Calculated properties

Formula, Space group, Theory, Result
As1 Ba2 N1 Zn1, "P2₁/m, #11", r2SCAN+rVV10, volume of the unit cell (Z = 2) 257.0 Å³; volume per atom 25.70 Å³
Cu1 H2 Li1, "R3̄m, #166", r2SCAN, "volume of the unit cell (hexagonal axes, Z = 3) 106.1 Å³; volume per atom 8.840 Å³"
Ga4 Hf1 Ta1, "Pmmm, #47", PBE, cell volume (Z = 1) 104.8 Å³; volume per atom 17.47 Å³
RbLi2CuO2, I4mm, PBEsol, cell volume V 163.7 Å³; number of formula units Z 2
TiWC2, R3m, r2SCAN+rVV10, unit cell volume (hexagonal axes) 122.8 Å³; number of formula units Z 3
C₁₈H₄CuF₁₀N₂O₄, "P1̄, #2", r2SCAN+rVV10, cell volume (Z = 2) 878.3 Å³; volume per atom 11.26 Å³
LiMgInO3, Imm2, r2SCAN+rVV10, conventional cell volume 121.4 Å³; number of atoms in the cell 12
Pd3 Pt3 V1, "P6₃/m, #176", r2SCAN, volume of the unit cell 206.1 Å³; number of atoms in the cell 14
Bi1 Cu4 Li2 O8, "I4/mmm, #139", r2SCAN, unit cell volume (30 atoms) 385.5 Å³
La1 Sn1 Te1, "P4/nmm, #129", r2SCAN+rVV10, cell volume (6 atoms) 188.4 Å³; volume per atom 31.40 Å³
Hg2 S1 Te2 Zn1, "I4̄m2, #119", PBEsol, unit cell volume 349.2 Å³; number of atoms in the cell 12
Pt, -, r2SCAN+rVV10, unit cell volume 60.88 Å³; number of atoms in the cell 4